DFT results

Crystal; Space group; Method; Remark; Result
Os3Ir; Fm-3m; r²SCAN; -; "unit-cell volume 233.1 Å³; number of atoms in the cell 16"
Zr2GaS4; No. 10; SG4; -; "cell volume 157.7 Å³; number of formula units Z 1; volume per atom 22.53 Å³"
LuInTeSe; Cm; PET-OMAD-S (machine-learned potential); -; volume of the conventional unit cell (24 atoms) 694.9 Å³
TiS3; P21/m; r2SCAN+rVV10; -; "unit-cell volume (8 atoms) 148.6 Å³; volume per atom 18.58 Å³"
SrCu; No. 194; r²SCAN; -; "unit-cell volume 249.3 Å³; number of atoms in the cell 8; volume per atom 31.16 Å³"
OsOCl4; No. 14; r2SCAN+rVV10; -; "volume of the conventional unit cell (24 atoms) 564.2 Å³; volume per atom 23.51 Å³"
SrPtSb2; Cmmm; GGA-PBEsol; -; "unit-cell volume 212.9 Å³; number of atoms in the cell 8; volume per atom 26.61 Å³"
orthorhombic SiS2; -; GGA-PBEsol; -; "unit cell volume (Z = 4) 314.0 Å³; volume per atom 26.17 Å³"
Sc3B5As7P; No. 6; GGA-PBEsol; -; "unit-cell volume 260.5 Å³; number of atoms in the cell 16"
cubic Laves phase CaNi2; -; r²SCAN; -; "unit cell volume 361.0 Å³; number of formula units Z 8"
VO; No. 57; r²SCAN; -; unit cell volume (Z = 4) 77.44 Å³
BaFeN2; No. 64; r²SCAN; -; unit cell volume (32 atoms) 505.6 Å³
AsF5; No. 87; PBE+D3(BJ); doubtful; "volume of the unit cell 164.6 Å³; number of formula units Z 2"
CePt2In6Sn; No. 139; r2SCAN+rVV10; -; "unit cell volume 462.2 Å³; number of formula units Z 2; volume per atom 23.11 Å³"
Sn2TeSe6; P-31m; MACE-MPA-0+D3(BJ) (machine-learned potential); -; unit-cell volume (Z = 1) 237.5 Å³
ZrIr2Pt; No. 123; HSE12s; -; "unit-cell volume 61.46 Å³; number of formula units Z 1; volume per atom 15.37 Å³"